Computed values

compound, space group, functional, "band centre from the valence band top (filled shells, S 3p) [eV]"
ordered GaSe0.5S0.5, "P-3m1, #164", r2SCAN+rVV10, -3.54